First-principles data

formula; symmetry; method; result
VZn6; Fm-3m, cubic; r2SCAN; "volume of the conventional unit cell 435.1 Å³; number of atoms in the cell 28; volume per atom 15.54 Å³"
Ag2PbGeSe4; I222, orthorhombic; r²SCAN+rVV10; "volume of the conventional unit cell 396.8 Å³; number of formula units Z 2"
MgNiSi; P4/nmm; r2SCAN; volume of the conventional unit cell (6 atoms) 89.24 Å³
BiPtSe; P213, cubic; r²SCAN+rVV10; "volume of the conventional unit cell 271.8 Å³; number of formula units Z 4"
Ti2WCu; P4/mmm, tetragonal; WC; volume of the conventional unit cell (Z = 1) 59.62 Å³
Cr2Mo3N6; Cm; r2SCAN; "volume of the conventional unit cell 219.8 Å³; number of formula units Z 2"
Pb3Th5O4; P4/mmm, tetragonal; r2SCAN; "volume of the conventional unit cell (Z = 1) 274.0 Å³; volume per atom 22.83 Å³"
wurtzite CdO; P63mc; HSE06; "volume of the conventional unit cell 65.24 Å³; number of formula units Z 2"